When MgCaO2 (R-3m) (biaxial ε∥ = -0.8%, (0001) plane) is calculated with DFT-HSE06, the computed min. direct gap is 6.118 eV.
When NiInCr4S8 (F-43m) is calculated with DFT-r2SCAN, the E_above_hull is 0.0 meV atom⁻¹, the crystal binding energy relative to isolated atoms is 4.14 eV per atom and the calculated density is 4.19 g/cm3.
When Sc2Se3 (C2/m) is calculated with DFT-r2SCAN, the smallest separation between any scandium atom and another atom is 2.686 Å.
When SnNS (P21/c) is calculated with r2SCAN+rVV10, the elastic stiffness constant C11 is 15.8 GPa, the elastic stiffness constant C12 is 1.2 GPa, the elastic stiffness constant C13 is 5.4 GPa, the elastic stiffness constant C22 is 48.0 GPa, the elastic stiffness constant C23 is 23.2 GPa and the elastic stiffness constant C33 is 50.8 GPa.
We ran r2SCAN+rVV10 on RbBBr4 (Pmn21) and found that its cell volume per atom is 32.3 Å³ per atom.
When Sc2Ni3Si5 (Ibam) is calculated with DFT-r2SCAN, the plasma frequency ωp is 3.14 eV, the RMS Fermi velocity is 4.40 ×10⁵ m/s, the interconnect figure of merit ρλ is 23.8 ×10⁻¹⁶ Ω m², the lowest plasma frequency ωp is 2.60 eV, the largest principal plasma frequency is 3.40 eV and the ρλ product along the best axis is 20.4 ×10⁻¹⁶ Ω m².
When pyrite-type zinc diselenide is calculated with r2SCAN+SOC (remark: The undoped crystal's own electrons and holes change the coefficient by 10 μV/K or more up to 10¹⁸ per cm³ at 900 K, and the second set's often at heavier doping and lower temperature too. Those values hang on the gap, and on giving electrons and holes the same relaxation time. r2SCAN usually makes a gap too narrow. HSE06 gives these bands a gap of 1.64 eV), the intrinsic carrier concentration ni at T = 600 K is 3e+15 cm^-3 and the intrinsic carrier concentration ni at T = 900 K is 2.3e+17 cm^-3.
When CaAg3Zn2 (Cmcm) is calculated with DFT-r2SCAN, the computed E_gap is 0.00 eV.
When BaB2S6 (Cmce) is calculated with DFT-r2SCAN, the highest polar LO phonon frequency is 711 1/cm.
When Sc4Zr3O12 (scandium zirconate) (P-1) (at 300 kelvin) is calculated with DFT-r2SCAN, the frequency ω at which the normalized cumulative κL of 100 nm grains reaches 50% is 74 1/cm and the frequency ω at which the normalized cumulative κL of 100 nm grains reaches 90% is 262 1/cm.
When Pr3WO6(BO3) (P63) is calculated with DFT-r2SCAN, the number of 5d electrons per praseodymium atom in filled states is 1.1, the band center ε_5d − E_VBM of occupied Pr states is -2.49 eV, the number of 5d electrons per tungsten atom in filled states is 3.0, the band center ε_5d − E_VBM of occupied W states is -3.95 eV, the number of 2p electrons per boron atom in filled states is 1.0 and the band center ε_2p − E_VBM of occupied B states is -4.09 eV.
We ran r2SCAN+U on Ba2Ni(BO3)2 (R-3m) and found that its Bader volume averaged over Ba sites is 21.4 Å³, its Bader volume averaged over Ni sites is 9.0 Å³, its Bader volume averaged over B sites is 1.6 Å³ and its Bader volume averaged over O sites is 13.5 Å³.
When LaTiAs (P4/nmm) is calculated with DFT-r2SCAN, the ρ(300 K) is 42.8 μΩ cm.
When C6N6O3 (P21) (biaxial ε∥ = +1.5%, (001) plane) is calculated with r2SCAN+rVV10, the computed min. direct gap is 3.053 eV.
We ran DFT-r2SCAN on ZrRhIrPt (Pmmm) and found that its number of 5d electrons per platinum atom in filled states is 8.8 and its platinum 5d band centre (filled states only, Fermi level at zero) is -3.94 eV.
We ran r2SCAN+rVV10 on C4H18N2O9P2 (P-1) and found that its computed Eg^dir is 6.09 eV.
When TiIrCoAl (F-43m) is calculated with DFT-PBEsol, the compression modulus is 219 GPa.
We ran r2SCAN+rVV10 on BaCaMgAs2 (Cmc21) (at 600 kelvin) and found that its κL along a is 1.5 W m⁻¹ K⁻¹, its LTC along the b-axis is 0.95 W m⁻¹ K⁻¹ and its κph ∥ c is 1.1 W m⁻¹ K⁻¹.
We ran DFT-r2SCAN on Zn2GeTe4 (I-42m) and found that its calculated density is 5.46 g/cm3, its energy above the convex hull of competing phases is 13 meV atom⁻¹ and its crystal binding energy relative to isolated atoms is 2.61 eV per atom.
We ran AMSET without the carriers' screening of phonons (r2SCAN's bands fitted to HSE06's, with spin-orbit coupling) on stannite-type CZSiS and found that its relative contribution of polar optical phonons to hole scattering in the pure crystal at 600 K is 98 %, its best-to-worst-axis S²σ ratio at 600 K from AMSET, at the hole concentration that maximises the best-axis S²σ is 2.1, its maximum p-type power factor along the best axis at 600 K from AMSET is 20.8 μW/(cm K²), its σ (p = 10¹⁹ cm⁻³, 600 K, AMSET) is 15 S/cm and its AMSET-calculated mobility at 600 K for a hole concentration of 10¹⁹ cm⁻³ is 9 cm²/(V s).
When Mo2Se3S (P-6m2) is calculated with r2SCAN+rVV10 (remark: without LO-TO splitting), the highest Γ-point phonon frequency is 455 1/cm.
When SiSe2 (silicon(IV) selenide) (Ibam) is calculated with revPBE0, the computed E_gap is 3.69 eV. Measurements on SiSe2 (phase not stated) find a band gap of 2.4 eV.
We ran DFT-HSE06 on BaVO3 (Cm) and found that its computed E_gap is 1.05 eV.
We ran DFT-r2SCAN on Sr3La4O9 (Cc) (remark: signs depend on the cell's orientation) and found that its bare electronic contribution to r11 is 0.44 pm/V, its bare electronic contribution to r13 is 0.03 pm/V, its bare electronic contribution to r33 is 0.17 pm/V, its bare electronic contribution to r31 is -0.05 pm/V, its bare electronic contribution to r62 is -0.07 pm/V and its bare electronic contribution to r21 is -0.07 pm/V.
When Mg4MnAu5 (P4/mmm) is calculated with DFT-r2SCAN, the DOS(EF) (with SOC) is 0.29 per eV per atom.
When GaSnTaO6 (P-31c) is calculated with DFT-r2SCAN, the zz component of the Ta electric-field-gradient tensor in its principal axis system is 10.7 ×10²¹ V/m², the tantalum electric field gradient (EFG) asymmetry parameter is 0.00, the Ta NQCC (absolute value) is 821 MHz, the highest-frequency Ta NQR line is 176 MHz, the zz component of the O electric-field-gradient tensor in its principal axis system is 7.59 ×10²¹ V/m² and the oxygen electric field gradient (EFG) asymmetry parameter is 0.75.
When Ti3Au2In3 (P-62m) is calculated with DFT-r2SCAN, the CIELAB lightness L* is 78, the redness (a*) is -1, the colour coordinate b* is 4 and the colour coordinate C* (CIELAB) is 4.
When the neutral Mg vacancy (VMg) in Mg2CrN3 (Cmc21) (Mg-rich) is calculated with DFT-r2SCAN, the ΔEf without atomic relaxation is 4.90 eV and the Δμ_tot is -2 Bohr magnetons.
When WMoNi14 (P4/mmm) is calculated with DFT-r2SCAN, the site-projected magnetic moment of W is -0.06 Bohr magnetons and the site-projected magnetic moment of Mo is -0.05 Bohr magnetons.
We ran a learned potential, on a structure that the potential relaxed and DFT didn't on YNiRuIrPdZn (P1) and found that its MLIP-relaxed volume (no DFT relaxation) is 15.60 Å³ per atom, its ΔEf with both energy and relaxation from an ML potential instead of DFT is -0.299 eV per atom and its machine-learned force field energy above the hull of competing phases (MLFF-optimised geometry, not optimised by DFT) is 265 meV atom⁻¹.
We ran DFT-r2SCAN on NaO2 (Pnnm) and found that its rigidity modulus is 12.1 GPa, its Young's modulus of elasticity is 32.7 GPa, its negative ratio of transverse to axial strain is 0.35, its calculated density is 2.31 g/cm3, its incompressibility K is 33.6 GPa and its universal elastic anisotropy index is 4.1. In the lab, NaO2 (Pnnm) shows a density of 2.25 g/cm³ (marcasite type (III), below -77 C).
We ran DFT-r2SCAN on Pt2RhAl (Cmmm) and found that its formation energy per atom is -0.61 eV per atom.